DFT results

| Compound | Symmetry | Functional | Result |
|---|---|---|---|
| Cu | - | EAM (force field) | volume of the unit cell (4 atoms) 47.24 Å³ |
| S3 Se2 Te1 W3 | Cm | PET-OMat-S+D3(BJ) (machine-learned potential) | volume of the unit cell (18 atoms) 352.8 Å³; volume per atom 19.60 Å³ |
| Li1 O4 Os1 | I-4 | DFT-PBE | volume of the unit cell (Z = 2) 306.6 Å³ |
| BiP3S6 | P21/m | rVV10 | volume of the unit cell 453.1 Å³; number of formula units Z 2; volume per atom 22.65 Å³ |
| Ga6 In1 Sb7 | R3 | hybrid DFT (HSE06) | volume of the unit cell (hexagonal axes) 1249 Å³; number of atoms in the cell 42 |
| Ag1 Ga1 S2 | Pmc21 | hybrid DFT (HSE06) | volume of the unit cell 174.3 Å³; number of atoms in the cell 8 |
| Mg1 O8 P2 Sn1 | C2/m | DFT-PBEsol | volume of the unit cell (24 atoms) 275.6 Å³ |
| MgMnSi | P4/nmm | DFT-PBEsol | volume of the unit cell (Z = 2) 90.65 Å³ |
| Cd1 Mg4 Te8 Zn3 | C2 | PET-OMat-S+D3(BJ) (machine-learned potential) | volume of the unit cell 1004 Å³; number of formula units Z 2 |
| GaAlIn2N4 | Pc | DFT (r2SCAN) | volume of the unit cell 208.2 Å³; number of atoms in the cell 16 |
| Cu4 P8 Si1 Sn3 | C2 | PET-MAD-S 1.6 (machine-learned potential) | volume of the unit cell (32 atoms) 644.9 Å³; volume per atom 20.15 Å³ |
| Ga1 Rh2 Si1 Y1 | P4/nmm | PET-OMat-S (machine-learned potential) | volume of the unit cell (10 atoms) 172.5 Å³ |
| Cu1 Ga3 Mg3 Pd2 | P-62m | DFT-PBEsol | volume of the unit cell (Z = 1) 141.9 Å³ |
| CsK2InCl4 | P2/m | DFT (r2SCAN) | volume of the unit cell (Z = 1) 274.6 Å³ |
| dwornikite (NiSO4·H2O) | - | B3LYP | volume of the unit cell 359.3 Å³; number of atoms in the cell 36; volume per atom 9.980 Å³ |
| Ce1 S1 | Fm-3m | DFT (r2SCAN) | volume of the unit cell 195.9 Å³; number of atoms in the cell 8; volume per atom 24.49 Å³ |
| Nb1 Si8 Ta1 Ti6 | Cmmm | DFT-PBE | volume of the unit cell (32 atoms) 483.1 Å³ |
| Al2 Ba1 Cu3 | Cmmm | DFT (r2SCAN) | volume of the unit cell (Z = 2) 221.9 Å³ |
| Sr2RuZnO6 | I4/m | MACE-MPA-0 (machine-learned potential) | volume of the unit cell (Z = 2) 255.6 Å³ |
| As3 B2 In1 | I-4m2 | DFT-PBEsol | volume of the unit cell 211.5 Å³; number of atoms in the cell 12; volume per atom 17.62 Å³ |
| Mn2 Ni2 Pd1 Pt1 | P4/mmm | DFT-PBEsol | volume of the unit cell 77.52 Å³; number of atoms in the cell 6 |
| Au1 In8 | I4/mmm | DFT (r2SCAN) | volume of the unit cell 448.0 Å³; number of formula units Z 2 |
| Co4 Ga13 | C2/m | DFT (r2SCAN) | volume of the unit cell (102 atoms) 1460 Å³; volume per atom 14.31 Å³ |
| VIrGa | P-62m | hybrid DFT (HSE06) | volume of the unit cell (9 atoms) 124.6 Å³; volume per atom 13.85 Å³ |